## CuSr6Ba23O30 (space group P1)
PBE0 results
cell volume V (Z = 1): 1214 Å³
volume per atom: 20.24 Å³

## Pd8WNb (space group P4/m)
PBEsol results
cell volume V: 147.1 Å³
number of formula units Z: 1

## MoTaS2Se2 (space group P3m1)
PBE+D3(BJ) results
cell volume V: 115.8 Å³
number of formula units Z: 1
volume per atom: 19.30 Å³

## MoCo3 (space group Pm-3m)
LDA results
cell volume V: 43.30 Å³
number of atoms in the cell: 4

## B3Al2As5 (space group C2)
PET-MAD-S 1.6 (machine-learned potential) results
cell volume V (Z = 2): 340.4 Å³

## Mo2CaO4 (space group Cmcm)
PBEsol results
cell volume V (Z = 4): 309.8 Å³
volume per atom: 11.06 Å³

## ordered GaP0.5As0.375Sb0.125 (space group P3m1)
r²SCAN-L results
cell volume V: 354.9 Å³
number of atoms in the cell: 16

## ordered AlP0.5As0.5 (space group Cm)
GFN1-xTB (tight binding) results
cell volume V (16 atoms): 343.1 Å³
volume per atom: 21.44 Å³

## dibromogermane (space group P-1)
r²SCAN+D4 results
cell volume V: 470.4 Å³
number of formula units Z: 4
volume per atom: 23.52 Å³

## Ag2AcBS4 (space group I-42m)
PBE results
cell volume V (16 atoms): 325.6 Å³

## BaCaBi (space group P4/nmm)
PBEsol results
cell volume V: 225.9 Å³
number of atoms in the cell: 6

## barium metatitanate (space group C2221)
r2SCAN results
cell volume V (Z = 8): 547.6 Å³
volume per atom: 13.69 Å³

## Mo2Ge (space group P-31m)
TM results
cell volume V: 164.2 Å³
number of atoms in the cell: 9
volume per atom: 18.24 Å³

## CuBr2 (space group C2/m)
r²SCAN+rVV10 results
cell volume V: 149.8 Å³
number of formula units Z: 2

## SeCl4 (space group C2/c)
B3LYP results
remark: it relaxed far from the starting structure
cell volume V (Z = 16): 7426 Å³
volume per atom: 92.83 Å³

## Al2CuTa3 (space group Pm)
PBEsol results
cell volume V (6 atoms): 96.96 Å³
volume per atom: 16.16 Å³

## BGSe (space group Pc)
PBE0 results
cell volume V: 651.8 Å³
number of formula units Z: 2
volume per atom: 27.16 Å³

## NaThO(BO3) (space group P-6m2)
r2SCAN results
cell volume V: 98.49 Å³
number of atoms in the cell: 7
volume per atom: 14.07 Å³

## Al2BeGeN4 (space group I-4)
r2SCAN results
cell volume V (Z = 2): 157.8 Å³

## Ba3Al6Si2O16 (space group C2)
r2SCAN results
cell volume V (54 atoms): 809.5 Å³

## Cd2Na3Cl7 (space group I4/mmm)
r2SCAN results
cell volume V: 648.1 Å³
number of formula units Z: 2
volume per atom: 27.00 Å³

## ordered NaTa0.5Nb0.5O3 (space group Amm2)
SevenNet-0 (machine-learned potential) results
cell volume V (20 atoms): 344.7 Å³

## trilead tetraoxide (space group Pbam)
r2SCAN results
cell volume V: 238.4 Å³
number of formula units Z: 2

## IrMo (space group P-6m2)
RPBE results
cell volume V (2 atoms): 30.25 Å³

## La8P2Te4SeS (space group C2/m)
PET-OMat-S (machine-learned potential) results
cell volume V: 977.0 Å³
number of formula units Z: 2
volume per atom: 30.53 Å³

## ordered In0.75Ga0.25P0.25Sb0.75 (space group Amm2)
vdW-DF-cx results
cell volume V (16 atoms): 507.6 Å³
volume per atom: 31.73 Å³

## InGa4Sb5 (space group Imm2)
r2SCAN results
cell volume V (20 atoms): 600.6 Å³

## Pt5Fe (space group Cmmm)
r²SCAN+rVV10 results
cell volume V: 176.8 Å³
number of atoms in the cell: 12
volume per atom: 14.73 Å³

## rock-salt lanthanum monosulphide
PBE results
cell volume V (Z = 4): 203.1 Å³
volume per atom: 25.39 Å³

## BeKSbF6 (space group P21)
r2SCAN results
cell volume V (18 atoms): 285.3 Å³

## 3R-MoSSe (space group R3m)
PBE+D3(BJ) results
cell volume V (hexagonal axes): 164.7 Å³
number of formula units Z: 3

## ordered CsSnBr0.25Cl2.75 (space group Pm)
Hartree-Fock results
cell volume V (20 atoms): 785.3 Å³